{"formula": "ordered Ge0.5Si0.5O2", "sg": "#152", "case": "interstitial Si", "xc": "hybrid DFT (HSE06)", "remark": "further charges may be stable", "transition level ε(4+/2+) measured from the VBM [eV]": 0.95, "transition level ε(4+/2+) measured down from the CBM [eV]": 5.56, "transition level ε(+/2-) measured from the VBM [eV]": 5.42, "transition level ε(+/2-) measured down from the CBM [eV]": 1.09}
{"formula": "Bi10O24Se3", "sg": "#5", "case": "interstitial O, reservoirs: phases into which the host would decompose", "xc": "r2SCAN with HSE06 band edges", "remark": "further charges may be stable", "E_f(q = +1, E_F = E_VBM) [eV]": 0.47, "E_f(q = 0, E_F = E_VBM) [eV]": 1.42, "E_f(q = -1, E_F = E_VBM) [eV]": 3.11, "E_f(q = -2, E_F = E_VBM) [eV]": 4.37}
{"formula": "double perovskite DyBa2SbO6", "case": "K-on-Ba substitution", "xc": "DD-RSH-CAM", "remark": "further charges may be stable; 4f levels left out", "transition level ε(+/0) measured from the VBM [eV]": 1.16, "transition level ε(+/0) measured down from the CBM [eV]": 5.91, "transition level ε(0/-) measured from the VBM [eV]": 1.21, "transition level ε(0/-) measured down from the CBM [eV]": 5.86}
{"formula": "UIn2KBr8", "sg": "#10", "xc": "r2SCAN+rVV10", "calculated smallest valence-to-conduction band separation at the same k-point [eV]": 0.12}
{"formula": "SnZr2C", "sg": "#194", "case": "at the lattice parameters of Zr2GeC", "xc": "SG4", "remark": "doubtful", "density of states within about 0.2 eV of the Fermi energy [states/eV per atom]": 0.324}
{"formula": "CrSmGe3(10-11) surface", "sg": "#194", "case": "terminated by half a plane of Cr over Sm", "xc": "DFT (r2SCAN)", "remark": "4f moments left out", "local moment on the chromium atoms nearest the surface [μ_B]": 3.60}
{"formula": "HfZr4O", "sg": "C2/c", "case": "(301) surface", "xc": "r2SCAN+rVV10", "WF [eV]": 3.20}
{"formula": "Li2VC2O6", "sg": "#14", "xc": "r2SCAN+U", "ΔE_f [eV/atom]": -1.98}